Simulation summary

TiSnS4 in I-4, Ga substituting for Ti, 1 in 5 / DFT (r2SCAN) / net spin magnetic moment per cell 0.999 μB / largest local magnetic moment (spin contribution) 0.111 μB
B2SeS2 in I41md / DFT (r2SCAN) / 298 K rms displacement ⟨u_c²⟩^(1/2) of boron atoms 0.076 Å / B RMS displacement ⊥ c at 298 K 0.075 Å / 298 K rms displacement ⟨u_c²⟩^(1/2) of selenium atoms 0.074 Å / Se RMS displacement ⊥ c at 298 K 0.091 Å / 298 K rms displacement ⟨u_c²⟩^(1/2) of sulfur atoms 0.070 Å / S RMS displacement ⊥ c at 298 K 0.069 Å